r2SCAN gives Ag1 Bi2 Sc1 [No. 123] a unit cell volume (4 atoms) of 97.84 Å³ and a volume per atom of 24.46 Å³.
r2SCAN+rVV10 predicts that Heusler Ru2TiSn [Fm-3m] has a unit cell volume (Z = 4) of 242.4 Å³ and a volume per atom of 15.15 Å³.
r2SCAN+D3(BJ) gives TaW2MoS8 [Pmm2] a unit cell volume (12 atoms) of 219.0 Å³.
HISS+SOC gives Ga3PSb2 [P3m1] a unit cell volume of 152.6 Å³, a number of atoms in the cell of 6 and a volume per atom of 25.44 Å³.
r2SCAN gives Cu2 F7 K1 [No. 139] a unit cell volume (Z = 2) of 229.8 Å³ and a volume per atom of 11.49 Å³.
r2SCAN gives ScZr2V3N3 [Pmmn] a unit cell volume of 227.3 Å³ and a number of formula units Z of 2.
rev-vdW-DF2 gives Al2PAs [P-4m2] a unit cell volume (4 atoms) of 88.06 Å³.
PBEsol predicts that Ag2 Al4 Ga1 [No. 166] has a unit cell volume (hexagonal axes) of 344.5 Å³, a number of atoms in the cell of 21 and a volume per atom of 16.40 Å³.
rVV10 predicts that As1 S2 Te1 [No. 1] has a unit cell volume of 228.0 Å³, a number of formula units Z of 2 and a volume per atom of 28.50 Å³.
PET-OMat-S (machine-learned potential) gives rock-salt CrN (remark: not the ground state) a unit cell volume of 70.35 Å³, a number of formula units Z of 4 and a volume per atom of 8.793 Å³.
LDA gives Cl2 Mg2 Te1 [No. 12] a unit cell volume (Z = 2) of 230.7 Å³.
r2SCAN gives Ru5Al6 [Immm] a unit cell volume of 313.3 Å³ and a number of formula units Z of 2.
r2SCAN+rVV10 predicts that Lu2 Se4 Sr1 [No. 62] has a unit cell volume (Z = 4) of 735.8 Å³.
r2SCAN predicts that PbTi3O7 [P21/m] has a unit cell volume (22 atoms) of 268.8 Å³ and a volume per atom of 12.22 Å³.
r2SCAN+U gives Ni1 O9 P2 W1 [No. 62] a unit cell volume (52 atoms) of 689.0 Å³.
optB88-vdW gives Cl3 Hg1 Li1 [No. 12] a unit cell volume of 484.3 Å³ and a number of atoms in the cell of 20.
PBE predicts that Ta [No. 229] has a unit cell volume (2 atoms) of 36.56 Å³ and a volume per atom of 18.28 Å³.
PBEsol gives Ba2 Sn3 [No. 71] a unit cell volume (Z = 2) of 345.4 Å³ and a volume per atom of 34.54 Å³.
r2SCAN predicts that Ac2 Ir1 O8 Rb1 [No. 10] has a unit cell volume of 177.5 Å³ and a number of atoms in the cell of 12.
PBEsol predicts that Bi1 Pr1 Se3 [No. 63] has a unit cell volume of 540.7 Å³ and a number of atoms in the cell of 20.
PBE gives As4 In5 N1 [No. 160] a unit cell volume (hexagonal axes, Z = 3) of 802.4 Å³.
PBE predicts that Pb2CdSeTe2 [P-3m1] has a unit cell volume (Z = 1) of 187.6 Å³.
r2SCAN+rVV10 predicts that I3 Rb1 Zn1 [No. 36] has a unit cell volume of 815.0 Å³ and a number of atoms in the cell of 20.
r2SCAN gives P2 Pd1 Th1 [No. 119] a unit cell volume (Z = 2) of 158.6 Å³.
r2SCAN gives Fe2Pd3Pt3 [Fmmm] a unit cell volume of 464.3 Å³, a number of formula units Z of 4 and a volume per atom of 14.51 Å³.
r2SCAN gives Br6 Mg1 Pd1 [No. 163] a unit cell volume (16 atoms) of 460.3 Å³ and a volume per atom of 28.77 Å³.
SevenNet-l3i5 (machine-learned potential) predicts that Al3 Bi2 P1 [No. 156] has a unit cell volume (12 atoms) of 340.4 Å³.
MACE-MPA-0 (machine-learned potential) predicts that Al6 Hf1 Ti4 Zr3 [No. 44] has a unit cell volume of 507.7 Å³ and a number of formula units Z of 2.
PET-MAD-S 1.6 (machine-learned potential) gives Ga4Sn2TeS [I-4] a unit cell volume of 442.2 Å³, a number of formula units Z of 2 and a volume per atom of 27.64 Å³.
PBEsol predicts that Nb1 O4 Ti1 [No. 119] has a unit cell volume (12 atoms) of 145.6 Å³.
PET-MAD-S 1.6 (machine-learned potential) gives Se3 Sn5 Te4 Zn2 [No. 44] a unit cell volume (28 atoms) of 802.3 Å³.
r2SCAN gives P2 Sc1 Ti2 Zr1 [No. 107] a unit cell volume of 198.6 Å³ and a number of formula units Z of 2.